First-principles data

Compound & Symmetry & Functional & Remark & Result \\
\hline
HfMnAs2 & P-3m1 & r2SCAN & the magnetic order is undecided & net magnetic moment 4.3 μB per formula unit \\
CaHIO & #156 & r2SCAN+rVV10 & - & magnetic moment 0.00 μB/formula unit \\
Al$_{8}$Fe$_{4}$Yb & #139 & r2SCAN & - & total magnetization 7.5 μB per formula unit \\
VZn5Ag2 & I4/mmm & r2SCAN & another spin order may be lower & total magnetic moment per formula unit 1.19 μB \\
AgMnS$_{2}$ & #194 & r2SCAN & doubtful: it relaxed to a cell whose proportions differ from the given one's by over 8%; other calculations of this phase find no net moment & M$_{tot}$ per f.u. 4.0 μ_B \\
HfN$_{4}$Zr$_{2}$ & #63 & HSE06 & - & magnetic moment 0.00 μB/formula unit \\
LiNaO$_{2}$Pd & #44 & r2SCAN+rVV10 & - & magnetic moment per formula unit 0.00 μB \\
Rb9Ni8O17 & Imm2 & r2SCAN+U & - & magnetic moment per formula unit 9.00 μB \\
N$_{4}$NiTi$_{6}$ & #63 & r2SCAN & - & magnetic moment 0.00 μB per formula unit \\
CoFe$_{2}$Pd & #123 & r2SCAN & another spin order may be lower & total spin moment 8.13 μB per formula unit \\
B$_{3}$F$_{12}$K$_{2}$Na & #5 & r2SCAN+rVV10 & - & magnetic moment 0.00 μB per formula unit \\
B$_{2}$F$_{2}$O$_{3}$Sn & #157 & PBE & - & total spin moment 0.00 μB per formula unit \\